Calculated properties

Q: What does BEEF-vdW give for LiNbO3-type ZnSnO3 in R3c (+0.75% biaxial strain in the (11-20) plane)?
A: The V/N is 12.0 Å3/atom.

Q: What does r2SCAN give for RhTe2 in Pa-3?
A: The density ρ is 8.66 g/cm3, the formation energy with respect to competing phases is 37 meV atom⁻¹, the E_coh is 3.76 eV atom⁻¹ and the total DOS at the Fermi energy is 0.66 per eV per atom.
Experimentally, it has a density of 8.84 g/cm³ (pyrite, polycrystal).

Q: What does PBEsol give for GePd3Si2Ti3 in P-62m?
A: The V/N is 14.8 Å3/atom.

Task: estimate the r2SCAN result for BaC4O4 in I4/mcm.
Answer: low-frequency dielectric constant 7.3

Task: estimate the PBEsol result for Nb8Fe15Ru in R-3m.
Answer: V/N 12.7 Å3/atom

Task: estimate the GFN1-xTB (tight binding) result for Ru8Ta in I4/mmm.
Answer: V/N 14.0 Å3/atom

Task: estimate the r²SCAN+rVV10 result for TeOF2 in Pca21.
Answer: convex hull distance ΔE_hull 69 meV atom⁻¹, E_coh 3.58 eV atom⁻¹, density ρ 4.78 g/cm3 and energy of formation including the spin-orbit interaction -1.782 eV atom⁻¹

Task: estimate the r2SCAN result for Au2Si3Y3 in Cmcm.
Answer: ω_p 2.75 eV, root-mean-square Fermi velocity 4.01 ×10⁵ m/s, ρ_0λ product 28.4 ×10⁻¹⁶ Ω m², min. plasma freq. 2.47 eV, largest principal plasma frequency 3.06 eV and ρ_0λ along the best axis 23.5 ×10⁻¹⁶ Ω m²

Q: What does r2SCAN give for GePtY2 in P2_1/m?
A: The ε′(633 nm) is 1.8 and the imaginary part of the dielectric constant at a wavelength of 633 nm is 19.

Q: What does r2SCAN give for Na2CdF4 in Pbam?
A: The occupation n_4d per Cd atom is 9.9, the mean energy of the filled cadmium 4d states measured from the valence band edge is -4.84 eV, the occupation n_2p per F atom is 5.8 and the mean energy of the filled fluorine 2p states measured from the valence band edge is -1.56 eV.

Q: What does r²SCAN+U give for MnO5Se2 in C2/c?
A: The EFG tensor eigenvalue V_zz for Mn is 1.01 ×10²¹ V/m², the electric field gradient asymmetry η at the manganese nucleus is 0.58, the Mn quadrupolar coupling constant C_Q (absolute value) is 8.06 MHz, the frequency of the uppermost Mn NQR line is 2.29 MHz, the EFG tensor eigenvalue V_zz for Se is -37.2 ×10²¹ V/m² and the electric field gradient asymmetry η at the selenium nucleus is 0.48.

Task: estimate the r2SCAN result for the MgNSc3(310) surface in Pm-3m.
Answer: surface energy 1.55 J m-2